{"formula": "niobium digermanide (NbGe₂)", "sg": "Fddd", "experiment": "NbGe2 (CrSi2 type, P6222): density = 8.2 g/cm³ (x-ray density)", "xc": "r2SCAN", "rigidity modulus [GPa]": 98.5, "E-modulus [GPa]": 242, "Poisson ratio": 0.23, "crystal density [g/cm^3]": 8.08, "hydrostatic bulk modulus [GPa]": 141, "universal elastic anisotropy (A_U)": 0.33}
{"formula": "TiTa₂Nb", "sg": "F4̄3m", "xc": "r2SCAN", "rigidity modulus [GPa]": 35.6, "E-modulus [GPa]": 99.5, "Poisson ratio": 0.40, "crystal density [g/cm^3]": 11.7, "hydrostatic bulk modulus [GPa]": 162, "universal elastic anisotropy (A_U)": 0.02}